According to r2SCAN+D4, Ba2GdInSe5 (Cmc21) has a unit cell volume of 1087 Å³, a number of formula units Z of 4 and a volume per atom of 30.20 Å³.